Calculated properties

With r2SCAN, we obtain for Ti6CoIn2 (P-62m) an energy above hull of 57 meV/atom, a cohesive energy of 4.38 eV/atom, a states at Fermi level of 1.12 per eV per atom, an unenhanced Sommerfeld coefficient of 23.76 mJ/(mol K²) and a density of 6.02 g/cm³.

With r2SCAN, we obtain for NbWMn4 (F-43m) an energy above hull of 104 meV/atom, a cohesive energy of 4.47 eV/atom, a states at Fermi level of 1.18 per eV per atom, an unenhanced Sommerfeld coefficient of 16.74 mJ/(mol K²), a density of 9.77 g/cm³ and a formation energy with spin-orbit coupling of 0.082 eV/atom.

With PBEsol+DMFT, we obtain for PtNi3 (1 0 0) (I4/mmm) (5.4 Å thick layer) an electronic heat capacity coefficient γ of 107.92 mJ/(mol K²).

Calculations on V2RhGa (P4/mmm) with r2SCAN yield an energy above hull of 70 meV/atom, a cohesive energy of 4.81 eV/atom, a states at Fermi level of 1.12 per eV per atom, an unenhanced Sommerfeld coefficient of 10.52 mJ/(mol K²) and a density of 8.32 g/cm³.

With r2SCAN, we obtain for CuNiSe4 (C2/m) an energy above hull of 66 meV/atom, a cohesive energy of 3.27 eV/atom, a states at Fermi level of 0.38 per eV per atom, an unenhanced Sommerfeld coefficient of 5.34 mJ/(mol K²) and a density of 6.55 g/cm³.

With r2SCAN+U, we obtain for Mg4W2O9 (C2/c) a vibrational entropy (50 K) of 12 J/(mol K), a vibrational entropy (100 K) of 50 J/(mol K), a vibrational entropy (200 K) of 153 J/(mol K), a vibrational entropy (298 K) of 252 J/(mol K), a vibrational entropy (600 K) of 472 J/(mol K) and a vibrational entropy (1000 K) of 654 J/(mol K).

With PBEsol+DMFT, we obtain for Mn2Zr2CSi2 (I4/mmm) an electronic heat capacity coefficient γ of 43.141 mJ/(mol K²).

With PBEsol+DMFT, we obtain for Cr3Si-type Mo3Sn an electronic heat capacity coefficient γ of 6.376 mJ/(mol K²).

Calculations on MnGeO4 (Cmmm) with hybrid HSE06, quasi-harmonic to first order, at constant pressure, with the electrons' part, if any yield a heat capacity at constant pressure at 300 K by HSE06 of 102.0 J/(mol K).

With r2SCAN, we obtain for HfGeSe (P4/nmm) an energy above hull of 0.0 meV/atom, a cohesive energy of 5.30 eV/atom, a states at Fermi level of 0.11 per eV per atom, an unenhanced Sommerfeld coefficient of 0.78 mJ/(mol K²), a density of 9.71 g/cm³ and a formation energy with spin-orbit coupling of -1.041 eV/atom. Experimentally, it has a density of 9.8 g/cm³ (tetragonal, X-ray density from lattice parameters).

Calculations on ScIrCuIn (F-43m) with r2SCAN yield an energy above hull of 88 meV/atom, a cohesive energy of 4.87 eV/atom, a states at Fermi level of 0.56 per eV per atom, an unenhanced Sommerfeld coefficient of 5.24 mJ/(mol K²), a density of 10.42 g/cm³ and a formation energy with spin-orbit coupling of -0.502 eV/atom.

Calculations on EuAl2Se4 (Cccm) with r2SCAN+rVV10 yield an isochoric heat capacity (50 K) of 60.9 J/(mol K), an isochoric heat capacity (100 K) of 107.8 J/(mol K), an isochoric heat capacity (200 K) of 147.0 J/(mol K), an isochoric heat capacity (298 K) of 160.3 J/(mol K), an isochoric heat capacity (600 K) of 170.8 J/(mol K) and an isochoric heat capacity (1000 K) of 172.9 J/(mol K).

With r2SCAN, we obtain for Ca2CuAu2 (Immm) an energy above hull of 82 meV/atom, a cohesive energy of 3.58 eV/atom, a states at Fermi level of 0.39 per eV per atom, an unenhanced Sommerfeld coefficient of 4.60 mJ/(mol K²), a density of 8.05 g/cm³ and a formation energy with spin-orbit coupling of -0.611 eV/atom.

Calculations on MgZr3Cu4 (I4/mmm) with r2SCAN yield an energy above hull of 45 meV/atom, a cohesive energy of 4.42 eV/atom, a states at Fermi level of 0.74 per eV per atom, an unenhanced Sommerfeld coefficient of 14.00 mJ/(mol K²) and a density of 6.86 g/cm³.

With PBEsol+DMFT, we obtain for Cr4ZnC2P (11-20) (P-6m2) (4.3 Å thick layer) an electronic heat capacity coefficient γ of 47.800 mJ/(mol K²).

With PBEsol+DMFT, we obtain for AlB2-type TiB2 (P6/mmm) (uniaxial strain ε = -1.5% along [11-20]) an electronic heat capacity coefficient γ of 1.071 mJ/(mol K²). In experiments on unstrained TiB2 (P6/mmm), the Sommerfeld coefficient is 1.401 mJ/(mol K²).

Calculations on V7As4 (C2/m) with r2SCAN yield an energy above hull of 55 meV/atom, a cohesive energy of 4.55 eV/atom, a states at Fermi level of 0.65 per eV per atom, an unenhanced Sommerfeld coefficient of 16.7 mJ/(mol K²) and a density of 6.89 g/cm³.

With r2SCAN+rVV10, we obtain for SnO2–ZnO glass (68 mol% SnO2, 32 mol% ZnO) (remark: a learned potential made the glass) a vibrational entropy at 300 K of 2.48 k_B per atom and a zero-point energy of 66.0 meV/atom.

With r2SCAN+rVV10, we obtain for Ba3LaInS6 (R-3c) a vibrational entropy (50 K) of 48 J/(mol K), a vibrational entropy (100 K) of 144 J/(mol K), a vibrational entropy (200 K) of 295 J/(mol K), a vibrational entropy (298 K) of 395 J/(mol K), a vibrational entropy (600 K) of 581 J/(mol K) and a vibrational entropy (1000 K) of 720 J/(mol K).

With r2SCAN, we obtain for LaMnN2 (Pmmn) a vibrational entropy (50 K) of 5.2 J/(mol K), a vibrational entropy (100 K) of 22.0 J/(mol K), a vibrational entropy (200 K) of 59.2 J/(mol K), a vibrational entropy (298 K) of 89.2 J/(mol K), a vibrational entropy (600 K) of 152.0 J/(mol K) and a vibrational entropy (1000 K) of 201.2 J/(mol K).

Calculations on PdAu6In (P-6m2) with r2SCAN yield an energy above hull of 40 meV/atom, a cohesive energy of 3.50 eV/atom, a states at Fermi level of 0.31 per eV per atom, an unenhanced Sommerfeld coefficient of 5.84 mJ/(mol K²), a density of 16.6 g/cm³ and a formation energy with spin-orbit coupling of -0.118 eV/atom.

Calculations on Ca2Ge3O8 (C2/m) with r2SCAN yield an isochoric heat capacity (50 K) of 21 J/(mol K), an isochoric heat capacity (100 K) of 78 J/(mol K), an isochoric heat capacity (200 K) of 178 J/(mol K), an isochoric heat capacity (298 K) of 237 J/(mol K), an isochoric heat capacity (600 K) of 296 J/(mol K) and an isochoric heat capacity (1000 K) of 313 J/(mol K).

Calculations on Sr2Mg16Al (R3m) with r2SCAN yield an energy above hull of 17 meV/atom, a cohesive energy of 1.87 eV/atom, a states at Fermi level of 0.44 per eV per atom, an unenhanced Sommerfeld coefficient of 19.8 mJ/(mol K²) and a density of 2.05 g/cm³.

Calculations on β-Fe2O3 with r2SCAN+U yield an isochoric heat capacity (50 K) of 7.5 J/(mol K), an isochoric heat capacity (100 K) of 32.5 J/(mol K), an isochoric heat capacity (200 K) of 75.0 J/(mol K), an isochoric heat capacity (298 K) of 96.0 J/(mol K), an isochoric heat capacity (600 K) of 116.0 J/(mol K) and an isochoric heat capacity (1000 K) of 121.5 J/(mol K). In experiments on Fe2O3 (haematite, R-3c), the heat capacity is 103.85 J/(mol K) (298 K).